DFT results

Formula  Space group  System  Functional  Remark  Result
KRhO2  P63/mmc  -  r2SCAN shifted to the HSE06 gap  -  refractive index at long wavelengths 2.29; electronic permittivity 5.25; refractive index at 589 nm 2.39; birefringence at long wavelengths 0.338; birefringence at 589 nm 0.411; Abbe number 16
tetragonal Hf2TiFe3  P4/mmm  -  r2SCAN  -  log moment slope with log volume 11.6; hydrostatic bulk modulus 149 GPa
monoclinic Ca3Ta3WN7Cl  Cm  dopant pair: middle  PET-OMat-S (machine-learned potential)  doubtful: the cells may differ in a second way, such as a distortion that only some of them made, so their differences needn't come from the stated change  interaction energy of the pair (negative for attraction) -2.416 eV
monoclinic Pd2Pt3Ga2  C2/m  -  r2SCAN  -  interband ε2 (3 eV) 10; interband ε2 (5 eV) 6.6
Cs10CaSn12  I-43m  -  r2SCAN  -  nearest neighbours (Sn–Sn) 2.91 Å; nearest neighbours (Ca–Sn) 3.48 Å; nearest neighbours (Cs–Sn) 3.90 Å
orthorhombic Mg2PAs3  Cmc2_1  -  PBEsol  -  electron effective mass 0.42 electron masses
monoclinic Li3Zn2SbO6  C2/m  Sb_Zn  r2SCAN with HSE06 band edges  further charges may be stable  zero phonon line (hole capture at charge +1) 2.61 eV; relaxation energy (hole capture at charge +1) 1.27 eV; mean phonon energy (hole capture at charge +1) 64 meV; lower bound on the Huang Rhys factor (hole capture at charge +1) 19.9; classical barrier to nonradiative capture (hole capture at charge +1) 0.35 eV; emission peak if radiative (hole capture at charge +1) 1.34 eV
Ba2AlBiSb  Pmmn  -  r2SCAN+rVV10  -  field gradient Vzz (Ba) -1.36 ×10²¹ V/m²; field gradient's asymmetry (Ba) 0.03; quadrupole coupling size (Ba) 7.76 MHz; highest NQR line (Ba) 3.88 MHz; field gradient Vzz (Al) -2.23 ×10²¹ V/m²; field gradient's asymmetry (Al) 0.70
Rh2InSi  Cmcm  -  r2SCAN  -  states at the Fermi level 0.30 per eV per atom
TlSb2O4Br  P4/mmm  -  LDA  -  volume 15.4 Å³ per atom
CrPSe3S  C2/m  -  r2SCAN+rVV10  -  nearest neighbours (P–S) 2.09 Å; nearest neighbours (P–Se) 2.18 Å; nearest neighbours (Cr–S) 2.44 Å
monoclinic Pb2MgSnCl8  P2/m  -  r2SCAN+rVV10  -  distance to the next valence band 0.77 eV
melt-quenched amorphous (SnO2)0.739(In2O3)0.087(ZnO)0.174  -  -  r2SCAN+rVV10  a learned potential made the glass; this method failed its lab check; its conductivities tend to be low  Allen-Feldman thermal conductivity (600 K) 0.925 W/(m K)
LaRhN  P42/mmc  -  r2SCAN  metallic, and in good metals electrons carry most of the heat  bulk over shear modulus 3.06; longitudinal sound speed 5.08 km/s; transverse sound speed 2.42 km/s; mean sound speed 2.73 km/s; Debye temperature 310 K; minimum lattice thermal conductivity 0.80 W/(m K)
triclinic CoSb2S2O4F12  P-1  -  r2SCAN+U+rVV10  -  bulk modulus 18 GPa
Zr3Ir2Cu  Cmmm  -3% uniaxial strain along [001]  r2SCAN  doubtful  energy relative to the unstrained cell 7.535 meV/atom